cubic ZrCoRhSn in No. 216
functional: r2SCAN
site-projected magnetic moment of Co: 1.68 μ_B
site-projected magnetic moment of Rh: 0.39 μ_B
site-projected magnetic moment of Sn: 0.03 μ_B

orthorhombic CuCr₂PuO₈ in No. 65
functional: r2SCAN+U
site-projected magnetic moment of Cu: -0.85 μ_B
site-projected magnetic moment of Cr: 1.97 μ_B
site-projected magnetic moment of Pu: 2.38 μ_B

triclinic BaCuZn₂F₈ in No. 2
functional: r2SCAN+U
site-projected magnetic moment of Cu: 0.81 μ_B

rhombohedral YMn₄Se₈ in No. 166
functional: r2SCAN
site-projected magnetic moment of Y: 0.08 μ_B